DFT results

Y2NH3 in I-42d; r2SCAN; density 4.20 g/cm³; energy above competing phases 59 meV/atom; cohesive energy 4.41 eV/atom
monoclinic (C2H3N)2(I2) in No. 12; r2SCAN+D4; density 2.48 g/cm³; energy above competing phases 327 meV/atom
monoclinic SrAu2Br8 in No. 12; rev-vdW-DF2; density 5.11 g/cm³; states at Fermi level 0.294 per eV per atom
cubic CoCl in No. 216; r2SCAN+rVV10; density 4.18 g/cm³; cohesive energy 3.34 eV/atom
chalcopyrite InGaP2; r2SCAN; density 4.48 g/cm³; energy above competing phases 12 meV/atom; cohesive energy 3.44 eV/atom
MnF3 in C2/c; r2SCAN+U; density 3.67 g/cm³; energy above competing phases -93 meV/atom [lab value: density = 3.701 g/cm³ (monoclinic, VF3 type, powder, 291 K, X-ray diffraction)]
cubic CuSbSe2 in No. 216; r2SCAN; density 5.81 g/cm³; energy above competing phases 149 meV/atom; cohesive energy 2.98 eV/atom
monoclinic YH2Cl in No. 11; r2SCAN+rVV10; density 3.64 g/cm³; cohesive energy 3.97 eV/atom